DFT results

Task: estimate the HSE06 + spin-orbit coupling result for holes in Zn2SiO4 (I-42m).
Answer: S (300 K, doping 1e+18 cm⁻³) 635 μV/K, S (300 K, doping 1e+19 cm⁻³) 437 μV/K, S (300 K, doping 1e+20 cm⁻³) 244 μV/K and S (300 K, doping 1e+21 cm⁻³) 90 μV/K

Task: estimate the HSE06 + spin-orbit coupling result for p-type conduction in orthorhombic SiS2.
Answer: S (300 K, doping 1e+18 cm⁻³) 636 μV/K, S (300 K, doping 1e+19 cm⁻³) 438 μV/K, S (300 K, doping 1e+20 cm⁻³) 245 μV/K and S (300 K, doping 1e+21 cm⁻³) 76 μV/K